Calculated properties

According to DFT (r2SCAN), tetragonal CsMnO2 [I-42d, No. 122] has a volume of the conventional unit cell of 299.8 Å³ and a number of formula units Z of 4.
According to DFT (r2SCAN), monoclinic Li5AlSi2O8 [C2, No. 5] has a unit cell volume (Z = 2) of 324.2 Å³ and a volume per atom of 10.13 Å³.
According to DFT-PBEsol, monoclinic Au5Cu3Sn8 [P2/m, No. 10] has a unit cell volume (16 atoms) of 334.2 Å³ and a volume per atom of 20.89 Å³.
According to r²SCAN+rVV10, monoclinic Cu2TiTe3 [C2/m, No. 12] has a volume of the unit cell of 555.4 Å³ and a number of formula units Z of 4.
According to DFT-PBEsol, triclinic Ga2Al2Te5Se [P1, No. 1] has a conventional cell volume of 296.7 Å³ and a number of atoms in the cell of 10.
According to r²SCAN+rVV10, tetragonal HfPdCu [I4mm, No. 107] has a volume of the unit cell of 94.30 Å³ and a number of atoms in the cell of 6.
According to HSEsol, monoclinic Ag2SnTe2S [Cc, No. 9] has a unit cell volume of 692.4 Å³ and a number of formula units Z of 4.
According to DFT (r2SCAN), monoclinic Cu2ZnIn2S5 [Cm, No. 8] has a unit-cell volume of 417.4 Å³ and a number of formula units Z of 2.
At the DFT (r2SCAN) level, orthorhombic Ca2Cu3 [Cmcm, No. 63] shows a unit cell volume (20 atoms) of 422.2 Å³.
According to DFT (r2SCAN), In3GaP4 [Cmmm] has a cell volume V of 316.6 Å³ and a number of formula units Z of 2.
According to DFT-PBEsol, monoclinic Sn3C2Ge [Cm, No. 8] has a volume of the unit cell of 466.4 Å³ and a number of formula units Z of 4.
At the vdW-DF-cx level, tetragonal Mo2RuCo [P4/mmm, No. 123] shows a unit cell volume (4 atoms) of 54.29 Å³.
According to PET-MAD-S 1.6 (machine-learned potential), trigonal Ca3Mg6Sb2PAs3 [P31m, No. 157] has a cell volume V (Z = 1) of 370.1 Å³.
At the r²SCAN+rVV10 level, monoclinic Ru2VO7 [P2/c, No. 13] shows a volume of the unit cell of 825.6 Å³ and a number of formula units Z of 8.
At the DFT-PBEsol level, hexagonal Co7AuIn4 [P-6m2, No. 187] shows a unit cell volume of 173.4 Å³ and a number of atoms in the cell of 12.
According to GFN1-xTB (tight binding), hexagonal PbSi4C7 [P-6, No. 174] has a cell volume V (12 atoms) of 175.2 Å³.
According to DFT (r2SCAN), cubic MgSn3 [Pm-3m, No. 221] has a cell volume V of 101.5 Å³ and a number of formula units Z of 1.
According to PET-OMat-S (machine-learned potential), orthorhombic SrCd2Pt [Cmcm, No. 63] has a cell volume (Z = 4) of 396.4 Å³.
According to HSE06+D3, GaTeCl [Pnnm] has a conventional cell volume (Z = 4) of 333.1 Å³.
At the PET-OMAD-S (machine-learned potential) level, CsKNa2Te2 [P-3m1] shows a volume of the conventional unit cell (6 atoms) of 217.5 Å³ and a volume per atom of 36.25 Å³.
According to DFT (LDA), monoclinic PtPd3GeSi3 [Pm, No. 6] has a conventional cell volume of 118.1 Å³, a number of atoms in the cell of 8 and a volume per atom of 14.76 Å³.
According to r²SCAN+rVV10, RbPo2 [I4/mmm] has a volume of the unit cell of 264.5 Å³, a number of atoms in the cell of 6 and a volume per atom of 44.09 Å³.
According to DFT (r2SCAN), orthorhombic Sc2ZnN [Cmcm, No. 63] has a unit cell volume (Z = 4) of 240.9 Å³ and a volume per atom of 15.06 Å³.
According to r²SCAN+rVV10, tetragonal KOs2P2 [I4/mmm, No. 139] has a unit cell volume (10 atoms) of 198.0 Å³.
At the HSEsol level, rhombohedral YInS2 [R-3m, No. 166] shows a conventional cell volume (hexagonal axes) of 298.1 Å³, a number of atoms in the cell of 12 and a volume per atom of 24.84 Å³.
According to r²SCAN+U, triclinic Sr2CrNpO6 [P-1, No. 2] has a unit cell volume (Z = 1) of 134.4 Å³ and a volume per atom of 13.44 Å³.
At the DFT (r2SCAN) level, trigonal CrAl6 [P312, No. 149] shows a conventional cell volume of 635.5 Å³, a number of atoms in the cell of 42 and a volume per atom of 15.13 Å³.
According to DFT-PBEsol, trigonal CdHgTe2 [P3m1, No. 156] has a unit cell volume of 137.0 Å³ and a number of formula units Z of 1.
According to DFT-PBEsol, Ru2RhAl3 [P4/mmm] has a unit cell volume of 78.92 Å³ and a number of formula units Z of 1.
According to DFT-PBEsol, monoclinic Zr2Nb2Cr6CoNi [P2/m, No. 10] has a cell volume V (12 atoms) of 164.5 Å³.
At the DFT (r2SCAN) level, orthorhombic Co3Ni2Ga4Ge2 [Immm, No. 71] shows a unit-cell volume (22 atoms) of 279.0 Å³.
At the PET-OMat-S (machine-learned potential) level, rhombohedral bismuth trioxide [R-3c, No. 167] shows a volume of the conventional unit cell (hexagonal axes) of 503.9 Å³, a number of formula units Z of 6 and a volume per atom of 16.80 Å³.